crystal & symmetry & method & result \\
\hline
MnSnF6 & R-3, #148 & hybrid DFT (HSE06) & formation energy -2.76 eV per atom \\
AgCoPdO4 & Imma, #74 & r2SCAN+U & rms displacement u_rms of Ag along [100] at T = 298 K 0.102 Å; RMS atomic displacement (Ag, b axis, 298 K) 0.082 Å; u_rms,∥c(Ag, 298 K) 0.092 Å; rms displacement u_rms of Co along [100] at T = 298 K 0.059 Å; RMS atomic displacement (Co, b axis, 298 K) 0.060 Å; u_rms,∥c(Co, 298 K) 0.060 Å \\
Y6SiTe3S2 & C2/m, #12 & r2SCAN+rVV10 & maximum ρλ over the transport axes 51.0 ×10⁻¹⁶ Ω m² \\
C4H8ClN3O & P21/c & r2SCAN+rVV10 & valence-band hole effective mass at an angle of 3° to a 5.3 m_0; hole eff. mass (b direction) 6.4 m_0; effective mass of holes at 3° to the ab-plane normal 48 m_0 \\